First-principles data

crystal & symmetry & case & functional & result \\
\hline
D022 NbPd3 & I4/mmm & Cr substituting for Pd (site 2 of 2), 1 in 27 & rMS-RPBEl & electronic DOS in a window of about ±0.4 eV centered on the Fermi energy 0.512 states/eV per atom; spin polarization near the Fermi level -5.81 %; net spin magnetic moment per cell 4.066 Bohr magnetons; highest spin moment of any atom 3.406 Bohr magnetons \\
AlGaBaTe₄ (100) & P4/nbm, tetragonal & 12.6 Å film & hybrid DFT (HSE06) & theoretical smallest valence-to-conduction band gap at the same k-point 2.211 eV \\
Y₂SrTe₄ & P2/m, monoclinic & - & DFT (r2SCAN) & rigidity modulus 21 GPa; Young's modulus 52 GPa \\
MgLu₂ & P6₃/mmc, hexagonal & - & hybrid DFT (HSE06) & c33 99.19 GPa; c44 28.33 GPa; νH 0.214; isotropic aggregate VP 3.369 km s⁻¹; speed of sound (shear waves, polycrystal) 2.032 km s⁻¹; Debye temperature derived from elastic moduli 219.8 K \\